{"compound": "F3In", "space_group": "Pm-3m", "system": "mobile electrons", "method": "HSE06 + spin-orbit coupling", "thermoelectric power at 300 K and a carrier density of 1e+18 cm⁻³ [μV K⁻¹]": -386, "thermoelectric power at 300 K and a carrier density of 1e+19 cm⁻³ [μV K⁻¹]": -196, "thermoelectric power at 300 K and a carrier density of 1e+20 cm⁻³ [μV K⁻¹]": -59}
{"compound": "HgP2", "space_group": "P63/mmc", "system": "electrons", "method": "r²SCAN + spin-orbit coupling", "remark": "The undoped crystal's own electrons and holes change the coefficient by 10 μV/K or more up to 10¹⁹ per cm³ at 600 K and up to 10¹⁹ at 900 K, and the second set's often at heavier doping and lower temperature too. Those values hang on the gap, and on giving electrons and holes the same relaxation time. r2SCAN usually makes a gap too narrow. HSE06 gives these bands a gap of 0.27 eV", "thermoelectric power at 300 K and a carrier density of 1e+18 cm⁻³ [μV K⁻¹]": -512, "thermoelectric power at 300 K and a carrier density of 1e+19 cm⁻³ [μV K⁻¹]": -317, "thermoelectric power at 300 K and a carrier density of 1e+20 cm⁻³ [μV K⁻¹]": -144, "thermoelectric power at 300 K and a carrier density of 1e+21 cm⁻³ [μV K⁻¹]": -40}
{"compound": "O3TiZn", "space_group": "R-3c", "system": "p-type conduction", "method": "r²SCAN + spin-orbit coupling", "thermoelectric power at 300 K and a carrier density of 1e+18 cm⁻³ [μV K⁻¹]": 672, "thermoelectric power at 300 K and a carrier density of 1e+19 cm⁻³ [μV K⁻¹]": 475, "thermoelectric power at 300 K and a carrier density of 1e+20 cm⁻³ [μV K⁻¹]": 282, "thermoelectric power at 300 K and a carrier density of 1e+21 cm⁻³ [μV K⁻¹]": 132}
{"compound": "Se2W", "space_group": "P-6m2", "system": "mobile electrons", "method": "r²SCAN + spin-orbit coupling", "remark": "The undoped crystal's own electrons and holes change the coefficient by 10 μV/K or more up to 10¹⁸ per cm³ at 900 K, and the second set's often at heavier doping and lower temperature too. Those values hang on the gap, and on giving electrons and holes the same relaxation time. r2SCAN usually makes a gap too narrow. HSE06 gives these bands a gap of 1.42 eV", "thermoelectric power at 300 K and a carrier density of 1e+18 cm⁻³ [μV K⁻¹]": -516, "thermoelectric power at 300 K and a carrier density of 1e+19 cm⁻³ [μV K⁻¹]": -320, "thermoelectric power at 300 K and a carrier density of 1e+20 cm⁻³ [μV K⁻¹]": -153, "thermoelectric power at 300 K and a carrier density of 1e+21 cm⁻³ [μV K⁻¹]": -70}
{"compound": "BaAu2", "space_group": "P6/mmm", "system": "holes", "method": "HSE06 + spin-orbit coupling", "thermoelectric power at 300 K and a carrier density of 1e+18 cm⁻³ [μV K⁻¹]": -6, "thermoelectric power at 300 K and a carrier density of 1e+19 cm⁻³ [μV K⁻¹]": -6, "thermoelectric power at 300 K and a carrier density of 1e+20 cm⁻³ [μV K⁻¹]": -5, "thermoelectric power at 300 K and a carrier density of 1e+21 cm⁻³ [μV K⁻¹]": -6}
{"compound": "rock-salt ClNa", "system": "mobile electrons", "method": "r²SCAN + spin-orbit coupling", "thermoelectric power at 300 K and a carrier density of 1e+18 cm⁻³ [μV K⁻¹]": -378, "thermoelectric power at 300 K and a carrier density of 1e+19 cm⁻³ [μV K⁻¹]": -190, "thermoelectric power at 300 K and a carrier density of 1e+20 cm⁻³ [μV K⁻¹]": -57}
{"compound": "AgAl5Se8", "space_group": "P-42m", "system": "holes", "method": "HSE06 + spin-orbit coupling", "thermoelectric power at 300 K and a carrier density of 1e+18 cm⁻³ [μV K⁻¹]": 629, "thermoelectric power at 300 K and a carrier density of 1e+19 cm⁻³ [μV K⁻¹]": 431, "thermoelectric power at 300 K and a carrier density of 1e+20 cm⁻³ [μV K⁻¹]": 233, "thermoelectric power at 300 K and a carrier density of 1e+21 cm⁻³ [μV K⁻¹]": 56}
{"compound": "HoNbO4", "space_group": "C2/c", "system": "holes", "method": "HSE06", "thermoelectric power at 300 K and a carrier density of 1e+18 cm⁻³ [μV K⁻¹]": 614, "thermoelectric power at 300 K and a carrier density of 1e+19 cm⁻³ [μV K⁻¹]": 416, "thermoelectric power at 300 K and a carrier density of 1e+20 cm⁻³ [μV K⁻¹]": 227, "thermoelectric power at 300 K and a carrier density of 1e+21 cm⁻³ [μV K⁻¹]": 96}